Simulation summary

We ran r²SCAN on orthorhombic SrGa$_2$Ge$_2$ (strontium gallium germanide) (space group Pnma) and found that its permittivity at 633 nm (ε1) is 25 and its permittivity at 633 nm (ε2) is 23.
When orthorhombic BaCaGa$_2$ intermetallic (space group Cmcm) is calculated with r²SCAN, the permittivity at 633 nm (ε1) is 7.7 and the permittivity at 633 nm (ε2) is 19.
When tetragonal La$_2$Pd$_5$Si$_2$ (lanthanum palladium silicide) (space group P4/mmm) is calculated with r²SCAN, the permittivity at 633 nm (ε1) is -4.2 and the permittivity at 633 nm (ε2) is 23.
We ran r²SCAN on tetragonal Ti$_2$Pd$_2$Cu$_2$InAl (space group P$\bar{4}$m2) and found that its permittivity at 633 nm (ε1) is 2.7 and its permittivity at 633 nm (ε2) is 14.
We ran r²SCAN on rhombohedral BaCa$_2$MgZn$_4$ intermetallic (space group R$\bar{3}$m) and found that its permittivity at 633 nm (ε1) is -10 and its permittivity at 633 nm (ε2) is 12.
We ran r²SCAN on tetragonal Hf$_2$WAl intermetallic (space group P4/mmm) and found that its permittivity at 633 nm (ε1) is 11 and its permittivity at 633 nm (ε2) is 19.
When tetragonal Fe$_3$Zn$_4$ intermetallic (space group I4/mmm) is calculated with r²SCAN, the permittivity at 633 nm (ε1) is -7.2 and the permittivity at 633 nm (ε2) is 15.
We ran r²SCAN on tetragonal Sc$_2$InSn$_2$ intermetallic (space group P4/mbm) and found that its permittivity at 633 nm (ε1) is 3.2 and its permittivity at 633 nm (ε2) is 25.
We ran r²SCAN+rVV10 on rhombohedral Y$_8$SbTe$_4$Se$_3$ (space group R$\bar{3}$m) and found that its permittivity at 633 nm (ε1) is -1.6 and its permittivity at 633 nm (ε2) is 6.0.
When tetragonal SrGa$_4$Sn$_4$ intermetallic (space group P4$_2$/nmc) is calculated with r²SCAN, the permittivity at 633 nm (ε1) is -26 and the permittivity at 633 nm (ε2) is 32.
When triclinic Ti$_5$Mo intermetallic (space group P$\bar{1}$) is calculated with r²SCAN, the permittivity at 633 nm (ε1) is -1.1 and the permittivity at 633 nm (ε2) is 24.
When tetragonal Y$_4$ZrRh$_5$ intermetallic (space group P4/mmm) is calculated with r²SCAN, the permittivity at 633 nm (ε1) is -3.8 and the permittivity at 633 nm (ε2) is 10.
We ran r²SCAN on orthorhombic Ba$_3$Zn$_8$In$_3$ intermetallic (space group Immm) and found that its permittivity at 633 nm (ε1) is -12 and its permittivity at 633 nm (ε2) is 21.
We ran r²SCAN on Hf4CuZn (space group P4/mmm) and found that its permittivity at 633 nm (ε1) is 5.2 and its permittivity at 633 nm (ε2) is 19.
When rhombohedral CsEuS$_2$ (cesium europium sulfide) (space group R$\bar{3}$m) is calculated with r²SCAN+rVV10, the permittivity at 633 nm (ε1) is 4.0 and the permittivity at 633 nm (ε2) is 1.7.
We ran r²SCAN on Ti5SiB2 (space group I4/mcm) and found that its permittivity at 633 nm (ε1) is 4.0 and its permittivity at 633 nm (ε2) is 21.
We ran r²SCAN on CaAg3 (space group P63/mmc) and found that its permittivity at 633 nm (ε1) is -15 and its permittivity at 633 nm (ε2) is 4.0.
When tetragonal Ca$_2$Pd$_4$CuAs$_3$ (calcium palladium copper arsenide) (space group P$\bar{4}$m2) is calculated with r²SCAN, the permittivity at 633 nm (ε1) is -3.1 and the permittivity at 633 nm (ε2) is 13.
We ran r²SCAN on monoclinic Pd$_4$Ag$_3$Au$_2$ intermetallic (space group C2/m) and found that its permittivity at 633 nm (ε1) is -6.9 and its permittivity at 633 nm (ε2) is 18.
When orthorhombic MgAg$_2$Ga$_5$ intermetallic (space group Pbam) is calculated with r²SCAN, the permittivity at 633 nm (ε1) is -29 and the permittivity at 633 nm (ε2) is 27.
We ran r²SCAN on monoclinic Sr$_3$In$_2$Sn$_4$ intermetallic (space group C2/m) and found that its permittivity at 633 nm (ε1) is 10 and its permittivity at 633 nm (ε2) is 22.
We ran r²SCAN on monoclinic Ba$_2$RhSn$_2$ intermetallic (space group C2/m) and found that its permittivity at 633 nm (ε1) is 1.2 and its permittivity at 633 nm (ε2) is 12.
We ran r²SCAN on tetragonal CoRh$_2$Ir intermetallic (space group I4/mmm) and found that its permittivity at 633 nm (ε1) is -28 and its permittivity at 633 nm (ε2) is 40.
When ScCuIn (space group P-62m) is calculated with r²SCAN, the permittivity at 633 nm (ε1) is -0.81 and the permittivity at 633 nm (ε2) is 22.